Simulation summary

LuWF₆ (space group Fm-3m, cubic) by WC -> unit cell volume (Z = 4) 575.6 Å³